{"formula": "ScAlCl6", "sg": "#5", "xc": "optB88-vdW", "lowest optical phonon frequency at Γ (imaginary shown as negative) [1/cm]": 88.77}
{"formula": "In3AlAs3Sb", "sg": "Pmm2", "xc": "PET-MAD-S 1.6 (machine-learned potential)", "lowest optical phonon frequency at Γ (imaginary shown as negative) [1/cm]": 47.02}